DFT results

With r²SCAN, we obtain for tetragonal RhNiSrGe2 in I-4m2 an electric field gradient Vzz at Sr of -3.08 ×10²¹ V/m², a quadrupole asymmetry parameter for strontium of 0.00, a size of the Sr NMR quadrupolar coupling CQ of 22.7 MHz, a maximum strontium nuclear quadrupole resonance (NQR) frequency of 3.79 MHz, an electric field gradient Vzz at Ni of -2.04 ×10²¹ V/m² and a quadrupole asymmetry parameter for nickel of 0.00.
With r²SCAN, we obtain for monoclinic Sn2GaLa2 in C2/m an electric field gradient Vzz at Ga of -2.27 ×10²¹ V/m², a quadrupole asymmetry parameter for gallium of 0.18, a size of the Ga NMR quadrupolar coupling CQ of 9.37 MHz and a maximum gallium nuclear quadrupole resonance (NQR) frequency of 4.71 MHz.
Calculations on hexagonal InPdRhLa in P-6m2 with r²SCAN yield an electric field gradient Vzz at Rh of 2.38 ×10²¹ V/m², a quadrupole asymmetry parameter for rhodium of 0.00, an electric field gradient Vzz at Pd of 2.15 ×10²¹ V/m², a quadrupole asymmetry parameter for palladium of 0.00, a size of the Pd NMR quadrupolar coupling CQ of 34.4 MHz and a maximum palladium nuclear quadrupole resonance (NQR) frequency of 10.3 MHz.
With r²SCAN, we obtain for Fe2Rh3Cu in P4/mmm an electric field gradient Vzz at Fe of 1.33 ×10²¹ V/m², a quadrupole asymmetry parameter for iron of 0.00, an electric field gradient Vzz at Cu of 1.49 ×10²¹ V/m², a quadrupole asymmetry parameter for copper of 0.00, a size of the Cu NMR quadrupolar coupling CQ of 7.90 MHz and a maximum copper nuclear quadrupole resonance (NQR) frequency of 3.95 MHz.
Calculations on RbBCl3 in Pnnm with r²SCAN+rVV10 yield an electric field gradient Vzz at Rb of 1.47 ×10²¹ V/m², a quadrupole asymmetry parameter for rubidium of 0.55, a size of the Rb NMR quadrupolar coupling CQ of 4.75 MHz, a maximum rubidium nuclear quadrupole resonance (NQR) frequency of 2.49 MHz, an electric field gradient Vzz at B of -2.50 ×10²¹ V/m² and a quadrupole asymmetry parameter for boron of 0.00.
With r²SCAN, we obtain for monoclinic Ba2HgB2O6 in C2/m an electric field gradient Vzz at Ba of -5.00 ×10²¹ V/m², a quadrupole asymmetry parameter for barium of 0.63, a size of the Ba NMR quadrupolar coupling CQ of 28.5 MHz, a maximum barium nuclear quadrupole resonance (NQR) frequency of 15.2 MHz and a quadrupole asymmetry parameter for boron of 0.21.
With r²SCAN, we obtain for monoclinic cesium calcium orthophosphate (CsCaPO4) in P21/m an electric field gradient Vzz at Cs of 8.93 ×10²¹ V/m², a quadrupole asymmetry parameter for cesium of 0.76, a size of the Cs NMR quadrupolar coupling CQ of 0.741 MHz, a maximum cesium nuclear quadrupole resonance (NQR) frequency of 0.149 MHz, an electric field gradient Vzz at Ca of 1.66 ×10²¹ V/m² and a quadrupole asymmetry parameter for calcium of 0.60.
Calculations on orthorhombic Cu3NaF6 in Cmmm with r²SCAN+U yield an electric field gradient Vzz at Na of -0.79 ×10²¹ V/m², a quadrupole asymmetry parameter for sodium of 0.27, a size of the Na NMR quadrupolar coupling CQ of 1.99 MHz and a maximum sodium nuclear quadrupole resonance (NQR) frequency of 1.01 MHz.
Calculations on hexagonal Nb3AsTe3 in P63/m with r²SCAN yield an electric field gradient Vzz at Nb of -1.22 ×10²¹ V/m², a quadrupole asymmetry parameter for niobium of 0.53, a size of the Nb NMR quadrupolar coupling CQ of 9.42 MHz, a maximum niobium nuclear quadrupole resonance (NQR) frequency of 1.53 MHz, an electric field gradient Vzz at As of 0.26 ×10²¹ V/m² and a quadrupole asymmetry parameter for arsenic of 0.00.
With r²SCAN, we obtain for monoclinic NbInCaO5 in C2/c an electric field gradient Vzz at Ca of 5.02 ×10²¹ V/m², a quadrupole asymmetry parameter for calcium of 0.40, a size of the Ca NMR quadrupolar coupling CQ of 4.95 MHz, a maximum calcium nuclear quadrupole resonance (NQR) frequency of 1.04 MHz, an electric field gradient Vzz at In of 8.06 ×10²¹ V/m² and a quadrupole asymmetry parameter for indium of 0.48.
Calculations on trigonal Sr2RaAs2 in P-3m1 with r²SCAN+rVV10 yield an electric field gradient Vzz at Ra of 1.33 ×10²¹ V/m², a quadrupole asymmetry parameter for radium of 0.00, an electric field gradient Vzz at Sr of 3.62 ×10²¹ V/m², a quadrupole asymmetry parameter for strontium of 0.00, a size of the Sr NMR quadrupolar coupling CQ of 26.7 MHz and a maximum strontium nuclear quadrupole resonance (NQR) frequency of 4.45 MHz.
Calculations on Sr2CaPd4Ga3 in P-4m2 with r²SCAN yield an electric field gradient Vzz at Sr of -1.90 ×10²¹ V/m², a quadrupole asymmetry parameter for strontium of 0.88, a size of the Sr NMR quadrupolar coupling CQ of 14.0 MHz, a maximum strontium nuclear quadrupole resonance (NQR) frequency of 2.18 MHz, an electric field gradient Vzz at Ca of 3.08 ×10²¹ V/m² and a quadrupole asymmetry parameter for calcium of 0.00.